With MS2, we obtain for PdTe (F-43m) a volume of the unit cell (Z = 4) of 209.1 Å³.
Calculations on B2 RuAl with r²SCAN-L yield a cell volume of 26.78 Å³ and a number of atoms in the cell of 2.
Calculations on CdIn2GeAs4 (I-42m) with DFT-LDA yield a unit cell volume (16 atoms) of 415.5 Å³.
Calculations on SnVS3Se (P3m1) with DFT-LDA yield a cell volume V (6 atoms) of 117.3 Å³ and a volume per atom of 19.55 Å³.
With MACE-MPA-0 (machine-learned potential), we obtain for AgMgRhH6 (F-43m) a conventional cell volume of 309.7 Å³, a number of atoms in the cell of 36 and a volume per atom of 8.604 Å³.
Calculations on Mg3Y3Pt2Al (P-62m) with r²SCAN+SOC yield a cell volume of 197.3 Å³ and a number of formula units Z of 1.
Calculations on CoAsTe (P2_13) with r²SCAN+rVV10 yield a unit cell volume of 212.3 Å³ and a number of formula units Z of 4.
With HSEsol, we obtain for MgBe4TeSe4 (P2_1) a cell volume of 387.2 Å³, a number of formula units Z of 2 and a volume per atom of 19.36 Å³.
With r²SCAN, we obtain for Li3P11 (Cm) a cell volume (Z = 2) of 581.0 Å³.
With DFT-LDA, we obtain for AgPS3 (Immm) (remark: doubtful: it relaxed to a cell whose proportions differ from the given one's by over 8%) a conventional cell volume of 427.8 Å³, a number of atoms in the cell of 20 and a volume per atom of 21.39 Å³.
Calculations on V5Ir (Cmmm) with GGA-PBEsol yield a unit cell volume (12 atoms) of 155.9 Å³ and a volume per atom of 12.99 Å³.
Calculations on ZnSF (C2) with r²SCAN yield a conventional cell volume of 237.8 Å³ and a number of formula units Z of 4.
With GGA-PBEsol, we obtain for Sn5Si2C (P3m1) a volume of the conventional unit cell of 206.3 Å³ and a number of atoms in the cell of 8.
With GGA-PBEsol, we obtain for Pd4Cu5 (C2/m) a unit cell volume of 233.6 Å³ and a number of atoms in the cell of 18.
With r²SCAN, we obtain for Cu5Zr12N18 (P-62m) a cell volume V (35 atoms) of 475.3 Å³.
Calculations on Mg2SeTe (P3m1) with GGA-PBEsol yield a conventional cell volume of 118.3 Å³ and a number of atoms in the cell of 4.
With r²SCAN, we obtain for AgOsO3 (R-3c) a volume of the unit cell (hexagonal axes) of 338.7 Å³ and a number of atoms in the cell of 30.
With r²SCAN, we obtain for RbO3Cl (R3m) a unit-cell volume (hexagonal axes) of 256.8 Å³, a number of atoms in the cell of 15 and a volume per atom of 17.12 Å³.
With GGA-PBEsol, we obtain for BaSb2O6 (P-31m) a unit cell volume of 143.0 Å³, a number of atoms in the cell of 9 and a volume per atom of 15.89 Å³.
With GGA-PBE, we obtain for Pb2BiPS6 (C2/m) a cell volume of 473.8 Å³, a number of atoms in the cell of 20 and a volume per atom of 23.69 Å³.
With WC, we obtain for Cu2In (C2/c) a conventional cell volume of 176.5 Å³, a number of atoms in the cell of 12 and a volume per atom of 14.71 Å³.
Calculations on Li6Fe2O7 (P-1) with r²SCAN+U yield a unit cell volume (15 atoms) of 135.6 Å³.
With GGA-PBEsol, we obtain for NbW3 (Pm-3m) a unit cell volume of 65.91 Å³ and a number of atoms in the cell of 4.
With r²SCAN, we obtain for Rh4As3Te5 (R3) a volume of the unit cell (hexagonal axes) of 744.5 Å³ and a number of atoms in the cell of 36.
With GAM, we obtain for SrCaPd2Ag2 (Imm2) a unit cell volume of 282.0 Å³, a number of formula units Z of 2 and a volume per atom of 23.50 Å³.
With GGA-PBEsol, we obtain for Nb6Fe7 (R-3m) a unit cell volume (hexagonal axes) of 525.7 Å³ and a number of formula units Z of 3.
With MACE-MPA-0 (machine-learned potential), we obtain for Ba2ZrNbO6 (P4/mmm) a conventional cell volume (10 atoms) of 148.7 Å³.
Calculations on La2Fe3IrGe4 (P-4m2) with r²SCAN yield a unit cell volume (Z = 1) of 185.0 Å³.
Calculations on GaScO3 (R3c) with GGA-PBEsol yield a unit cell volume (hexagonal axes, 30 atoms) of 317.2 Å³.
With r²SCAN, we obtain for Hf2CrN3 (Immm) a unit-cell volume (12 atoms) of 131.1 Å³.
With GGA-PBE, we obtain for zinc blende TaN (F-43m) a cell volume V (Z = 4) of 107.9 Å³.
With r²SCAN, we obtain for Ca5Ag2Bi (I4/mcm) a conventional cell volume (Z = 4) of 975.4 Å³.